Calculated properties

Q: What does DFT (r2SCAN) give for monoclinic B3BeFO5 (Pc, no. 7)?
A: The ΔE_f is -2.72 eV/atom.

Task: estimate the DFT (r2SCAN) result for rhombohedral Ag14Cs2Mn3 (R-3m, no. 166).
Answer: ΔE_f 0.14 eV/atom

Q: What does vdW-DF2 give for trigonal BCl3F4Sn2 (P31m, no. 157)?
A: The ΔE_f is -2.13 eV/atom.

Task: estimate the hybrid DFT (HSE06) result for tetragonal ordered Rb0.5K1.5Se (P4_2/mcm, no. 132).
Answer: ΔE_f -1.19 eV/atom